## Ba2NbN3 (space group C2/c)
DFT-r2SCAN results
rms displacement along one axis at 298 K (Ba): 0.100 Å
rms displacement along one axis at 298 K (Nb): 0.073 Å
rms displacement along one axis at 298 K (N): 0.109 Å

## wurtzite lithium chloride
DFT-r2SCAN results
rms displacement along one axis at 298 K (Li): 0.171 Å
rms displacement along one axis at 298 K (Cl): 0.154 Å